Computed values

compound & method & remark & result \\
\hline
P6_3/mmc CuScO2(10-10)/P-3m1 SnSe2(0001) heterointerface & r2SCAN+rVV10 with HSE06 band edges & - & valence band offset Ev(CuScO2) − Ev(SnSe2) 0.33 eV; conduction band offset Ec(CuScO2) − Ec(SnSe2) 2.71 eV \\
R-3c NdAlO3(10-14)/F-43m CdSe(110) heterointerface & r2SCAN+rVV10 with HSE06 band edges & 4f levels left out & valence band offset Ev(NdAlO3) − Ev(CdSe) -2.02 eV; conduction band offset Ec(NdAlO3) − Ec(CdSe) 2.27 eV \\
P-4m2 AlInP2(100) [zincblende (110)] on Im-3 IrP3(110) & r2SCAN+rVV10 with HSE06 band edges & - & valence band offset Ev(AlInP2) − Ev(IrP3) -1.53 eV; conduction band offset Ec(AlInP2) − Ec(IrP3) -0.04 eV \\
Fm-3m MgO(100)/F-43m ErNiSb(100) heterointerface & r2SCAN+rVV10 with HSE06 band edges & 4f levels left out & valence band offset Ev(MgO) − Ev(ErNiSb) -3.79 eV; conduction band offset Ec(MgO) − Ec(ErNiSb) 2.51 eV \\
I-42d CuGaS2(101)/P-4m2 InGaP2(100) [zincblende (110)] heterointerface & r2SCAN+rVV10 with HSE06 band edges & - & valence band offset Ev(CuGaS2) − Ev(InGaP2) -0.299 eV; conduction band offset Ec(CuGaS2) − Ec(InGaP2) 0.104 eV \\
F-43m CuBr(110)/I-42d CuAlSe2(110) heterointerface & r2SCAN+rVV10 with dielectric-dependent hybrid r2SCAN band edges & this method missed its lab check & valence band offset Ev(CuBr) − Ev(CuAlSe2) -0.27 eV; conduction band offset Ec(CuBr) − Ec(CuAlSe2) -0.15 eV \\
I4mm BaSrTi2O6(100) [perovskite (110)]/F-43m AlSb(110) heterointerface & r2SCAN+rVV10 with HSE06 band edges & - & valence band offset Ev(BaSrTi2O6) − Ev(AlSb) -3.08 eV; conduction band offset Ec(BaSrTi2O6) − Ec(AlSb) -1.33 eV \\
Pm-3m CsCl(100) on I-42d CuInS2(110) & r2SCAN+rVV10 with HSE06 band edges & - & valence band offset Ev(CsCl) − Ev(CuInS2) -2.60 eV; conduction band offset Ec(CsCl) − Ec(CuInS2) 2.80 eV \\
I-42d ZnSiAs2(110)/I-42d ZnGeP2(110) heterointerface & r2SCAN+rVV10 & not checked against measurements & valence band offset Ev(ZnSiAs2) − Ev(ZnGeP2) 0.19 eV; conduction band offset Ec(ZnSiAs2) − Ec(ZnGeP2) 0.12 eV \\
P6_3/mmc MgMoN2(10-10)/Pmc2_1 InGaN2(100) [wurtzite (11-20)] heterointerface & r2SCAN+rVV10 with HSE06 band edges & - & valence band offset Ev(MgMoN2) − Ev(InGaN2) 1.47 eV; conduction band offset Ec(MgMoN2) − Ec(InGaN2) 1.16 eV \\
Pnma CaSc2O4(100)/F-43m BP(111)B heterointerface, fit 2 & r2SCAN+rVV10 with HSE06 band edges & - & valence band offset Ev(CaSc2O4) − Ev(BP) -3.15 eV; conduction band offset Ec(CaSc2O4) − Ec(BP) 0.0929 eV \\
P42/nmc ZrO2(001) on Ia-3 Sc2O3(100) & r2SCAN+rVV10 with HSE06 band edges & - & valence band offset Ev(ZrO2) − Ev(Sc2O3) -0.58 eV; conduction band offset Ec(ZrO2) − Ec(Sc2O3) -0.57 eV \\